Computed values

r2SCAN meta-GGA gives Sr2BiNiO6 (I4/m) a unit-cell volume (40 atoms) of 518.0 Å³. vdW-DF2 predicts that cubic Rb2S has a unit-cell volume of 493.1 Å³, a number of formula units Z of 4 and a volume per atom of 41.09 Å³. DFT (PBEsol) gives Hf3ZrAu4Al4 (Imm2) (remark: doubtful: it relaxed to a cell whose proportions differ from the given one's by over 8%) a unit-cell volume of 427.2 Å³, a number of formula units Z of 2 and a volume per atom of 17.80 Å³. r2SCAN meta-GGA predicts that CaCd(AsO4)(OH) (Pnnm) has a unit-cell volume of 540.4 Å³, a number of atoms in the cell of 36 and a volume per atom of 15.01 Å³. DFT (PBE) gives ZrSiSb (P4/nmm) a unit-cell volume (Z = 2) of 122.9 Å³. DFT (PBEsol) predicts that Zn2Ga2Sn (P-3m1) has a unit-cell volume (5 atoms) of 98.18 Å³. r2SCAN meta-GGA predicts that SrCrOsO6 (P312) has a unit-cell volume of 120.4 Å³, a number of formula units Z of 1 and a volume per atom of 13.38 Å³. PBEsol+D3 gives orthorhombic ZnSiN2 (Pna21) a unit-cell volume (Z = 4) of 163.6 Å³.